DFT results

r2SCAN with HSE06 band edges gives the $\mathrm{O_{i}}$ defect in Bi$_2$O$_2$(SO$_4$) in C2/c, no. 15 (in the growth environment that most promotes this defect) a formation energy for E$_F$ in the middle of the band gap of 2.03 eV.
r2SCAN with HSE06 band edges predicts that Ta on Y's site in Ba2YTaO6 in I4/m (in the growth that favours it most) has a formation energy for E$_F$ in the middle of the band gap of -3.26 eV.